{"compound": "RbSnAs", "space_group": "R3m, #160", "method": "WC", "cell volume V (hexagonal axes) [Å³]": 299.1, "number of formula units Z": 3}
{"compound": "MgZnTeSe", "space_group": "R3m", "method": "r2SCAN+rVV10", "unit-cell volume (hexagonal axes, 12 atoms) [Å³]": 327.6}
{"compound": "ordered Hf0.25Ti1.75N2O", "space_group": "Imm2, #44", "method": "MACE-MPA-0 (machine-learned potential)", "cell volume V (40 atoms) [Å³]": 593.7, "volume per atom [Å³]": 14.84}
{"compound": "LiCu4Br5", "space_group": "Imm2, #44", "method": "DFT-r2SCAN", "unit-cell volume (Z = 2) [Å³]": 460.4, "volume per atom [Å³]": 23.02}